Calculated properties

CoGe2Lu2 (C2/m, monoclinic) | PBEsol, quasi-harmonic to first order, at constant pressure, with the electrons' part, if any | heat capacity at constant pressure at 300 K by PBEsol: 123.0 J/(mol K)
Au3Ca4Sn (R-3m, rhombohedral) | r²SCAN | energy above hull: 22 meV/atom | cohesive energy: 3.54 eV/atom | states at Fermi level: 0.35 per eV per atom | unenhanced Sommerfeld coefficient: 6.56 mJ/(mol K²) | density: 7.33 g/cm³ | formation energy with spin-orbit coupling: -0.804 eV/atom
CuHgMn2O6 (C2/m, monoclinic) | harmonic phonons (r2SCAN+U, with PBEsol+U's Born charges) | vibrational entropy at 298 K by r2SCAN+U: 183 J/(mol K) | harmonic heat capacity at 298 K by r2SCAN+U: 183 J/(mol K) | lowest phonon among the waves that double the cell (negative if imaginary) by r2SCAN+U: 18 cm⁻¹ | ratio of the lowest phonon gap's upper edge to its lower (1 if there is no gap) by r2SCAN+U: 1 | highest phonon at Γ without the LO shift by r2SCAN+U: 693 cm⁻¹ | most imaginary phonon (negative, or 0 if there is none) by r2SCAN+U: 0 cm⁻¹
MgGaAlTe4 (I-4) | r2SCAN+rVV10 | vibrational entropy (50 K): 49.0 J/(mol K) | vibrational entropy (100 K): 113.4 J/(mol K) | vibrational entropy (200 K): 208.6 J/(mol K) | vibrational entropy (298 K): 272.3 J/(mol K) | vibrational entropy (600 K): 390.6 J/(mol K) | vibrational entropy (1000 K): 478.8 J/(mol K)
In3IrLa (Pnma, orthorhombic) | r²SCAN | energy above hull: 37 meV/atom | cohesive energy: 4.24 eV/atom | states at Fermi level: 0.38 per eV per atom | unenhanced Sommerfeld coefficient: 4.45 mJ/(mol K²) | density: 9.29 g/cm³ | formation energy with spin-orbit coupling: -0.587 eV/atom
PtGa with Al on 4 of 12 Ga sites | r²SCAN | volume change on forming from the elements: -11.7 % | heat of formation: -0.821 eV/atom | energy above competing phases: -0.00023 eV/atom
Ni4ScSi (Cmmm, orthorhombic) | r²SCAN | energy above hull: 5 meV/atom | cohesive energy: 5.13 eV/atom | states at Fermi level: 0.62 per eV per atom | unenhanced Sommerfeld coefficient: 8.76 mJ/(mol K²) | density: 6.82 g/cm³
Ge2Ta2TiZr (I4mm, tetragonal) | PBEsol+DMFT | electronic heat capacity coefficient γ: 7.488 mJ/(mol K²)
RhSn2Zr6 (P-62m, hexagonal) | r²SCAN | energy above hull: 0.0 meV/atom | cohesive energy: 5.70 eV/atom | states at Fermi level: 0.92 per eV per atom | unenhanced Sommerfeld coefficient: 19.53 mJ/(mol K²) | density: 7.47 g/cm³ | formation energy with spin-orbit coupling: -0.578 eV/atom
InSc3Zr2 (Pmc21, orthorhombic) | r²SCAN | energy above hull: 106 meV/atom | cohesive energy: 4.46 eV/atom | states at Fermi level: 0.68 per eV per atom | unenhanced Sommerfeld coefficient: 9.60 mJ/(mol K²) | density: 5.09 g/cm³
La4SbAsS2 (P2/m) | r2SCAN+rVV10 | energy above hull: 34 meV/atom | cohesive energy: 5.67 eV/atom | states at Fermi level: 0.40 per eV per atom | unenhanced Sommerfeld coefficient: 7.44 mJ/(mol K²) | density: 5.92 g/cm³ | formation energy with spin-orbit coupling: -2.054 eV/atom
Al4Np (Imma, orthorhombic) | r²SCAN | energy above hull: 0.0 meV/atom | cohesive energy: 4.06 eV/atom | states at Fermi level: 0.28 per eV per atom | unenhanced Sommerfeld coefficient: 3.35 mJ/(mol K²) | density: 6.03 g/cm³ [experiment: density 6.037 g/cm³ (X-ray density)]